First-principles data

formula	space group	system	theory	remark	result	experimental value
CaAgInF6	P42nm	-	r2SCAN meta-GGA	-	largest longitudinal e 0.02 C/m²; largest longitudinal d 0.8 pC/N; largest shear d 1.2 pC/N; size of hydrostatic d 0.4 pC/N; largest longitudinal g 15.6 mV m/N; largest thickness coupling k2 0.0 %	-
SrPd3Al5	Cmcm	-	r2SCAN meta-GGA	-	bulk modulus 95 GPa	-
Na2In2SeTe3	C2	-	r2SCAN meta-GGA	-	static dielectric constant 8.5	-
Co2FePaO6	R3	-	r2SCAN+U	-	net magnetic moment 0.50 μB/atom	-
CsNa2CuS2	I4/mmm	-	r2SCAN+rVV10	-	volume 27.2 Å³/atom	-
Hf5ON4	I4/m	(001) surface	r2SCAN meta-GGA	-	surface energy 1.48 J/m2	-
PmNpO4	P4/mbm	-	r2SCAN meta-GGA	-	net moment without 4f moments 2 μB per formula unit; magnetisation without 4f moments 0.29 T	-
SrCd3Au4	P3m1	-	GGA-PBEsol	-	lowest optical phonon at the zone centre (negative if imaginary) 31.78 cm⁻¹	-
Cs8K4La4H3F21	P-1	(201) surface	r2SCAN meta-GGA	-	surface energy 0.28 J/m2	-
BaZr2O5	C2/m	temperature: 300	HSE06 hybrid DFT	-	lattice thermal conductivity in its best direction at 300 K by the Boltzmann equation in HSE06 2.19 W/(m K); mean lattice thermal conductivity with one isotope of each element at 300 K by the Boltzmann equation in HSE06 1.64 W/(m K); share of the heat-carrying phonons' scattering that is by four-phonon collisions at 300 K by the Boltzmann equation in HSE06 18.3 %; free path beyond which half of the heat is carried at 300 K by the Boltzmann equation in HSE06 1.7 nm; lattice thermal conductivity along a at 300 K by the Boltzmann equation in HSE06 1.22 W/(m K); lattice thermal conductivity along b at 300 K by the Boltzmann equation in HSE06 2.19 W/(m K)	-
Tb8CrTe13Cl	Cmc21	-	r2SCAN+rVV10	4f levels left out	computed band gap 0.00 eV	-
K2Se3	Cmc21	-	r2SCAN+rVV10	-	shear modulus 12.1 GPa; Young's modulus 30.1 GPa; Poisson ratio 0.25; density 3.51 g/cm³; hydrostatic bulk modulus 19.7 GPa; universal anisotropy index 0.21	density 3.31 g/cm³ (directly measured, not X-ray density)
Ba2CuGa2	C2/m	-	r2SCAN meta-GGA	-	states at the Fermi level 0.59 per eV per atom	-
ordered Cd0.75Zn0.25S	P-43m	point defect S_Zn	r2SCAN with HSE06 band edges	-	unpaired electrons (charge +2) 0.00; unpaired electrons (charge +1) 1; unpaired electrons (charge 0) 0.00; unpaired electrons (charge -1) 1; unpaired electrons (charge -2) 0.00	-
YNiAl3	Pnma	-	r2SCAN meta-GGA	-	elastic constant (C44) 89.7 GPa; elastic constant (C55) 47.0 GPa; elastic constant (C66) 73.7 GPa	-
Sc2S2Se	Immm	-	WC	-	volume 22.1 Å³/atom	-
Ca5CrN5	C2/m	-	r2SCAN meta-GGA	-	electrons outside the atoms per formula unit 0.42	-
La2RhIrP2O2	P-4m2	-	r2SCAN meta-GGA	-	shear modulus 48.8 GPa; Young's modulus 127 GPa; Poisson ratio 0.30; density 7.95 g/cm³; hydrostatic bulk modulus 107 GPa; universal anisotropy index 0.27	-
TaW3N	P4/nmm	(001) face	r2SCAN meta-GGA	-	work function 2.73 eV	-
Hf3Mn2In3	P-62m	-	r2SCAN meta-GGA	-	permittivity at 633 nm (ε1) -1.4; permittivity at 633 nm (ε2) 19	-
SrAg2(CO3)2	P-3	-	r2SCAN+rVV10	-	volume 13.9 Å³/atom	-
Zr2Pd4In3	P-3m1	-	r2SCAN meta-GGA	-	mean Bader basin volume (Zr) 14.4 Å³; mean Bader basin volume (Pd) 20.1 Å³; mean Bader basin volume (In) 18.9 Å³	-
PtS	P42/m	-	B1WC	-	computed widest gap near the Fermi level 1.186 eV; computed gap between filled and empty levels 1.186 eV	PtS (P42/mmc): band gap 0.64 eV (thermal gap)
PbSnCl6	R-3	-	r2SCAN+rVV10	-	distance to the next valence band 0.30 eV	-
Cd5OS4	I-4m2	point defect Va_O, optimal growth conditions for forming the defect	r2SCAN with HSE06 band edges	further charges may be stable	formation energy with Fermi level in mid gap -0.44 eV	-
CrTiWO6	P42nm	-	r2SCAN + spin-orbit coupling	-	spin magnetisation 0.49 T	-
CsNa2SbSeS3	Cm	-	SOGGA11	-	mean electronic relative permittivity 3.528; long-wavelength refractive index (mean over directions) 1.878	-
Zr2Ru3Sb2	R3m	-	r2SCAN + spin-orbit coupling	-	r2SCAN gap with the coupling 0.73 eV	-
P-3m1 PtS2(0001) on Cmcm CaSO4(100)	-	-	r2SCAN+rVV10 with HSE06 band edges	-	valence offset (film less substrate) 2.92 eV; conduction offset (film less substrate) -4.10 eV	-
Sr3Zn2In3	Cmcm	-	r2SCAN meta-GGA	-	elastic constant (C11) 66.4 GPa; elastic constant (C12) 27.7 GPa; elastic constant (C13) 25.9 GPa; elastic constant (C22) 56.9 GPa; elastic constant (C23) 20.6 GPa; elastic constant (C33) 65.8 GPa	-
MgZn3Al	P21/m	-	r2SCAN meta-GGA	-	mean Bader charge (Mg) 1.55 e; mean Bader charge (Zn) -0.71 e; mean Bader charge (Al) 0.58 e	-
ZnBeSe2	I-42d	interstitial H, in the growth that favours it most	r2SCAN with HSE06 band edges	-	formation energy with Fermi level at valence band top (charge +1) 0.87 eV; formation energy with Fermi level at valence band top (charge -1) 4.13 eV	-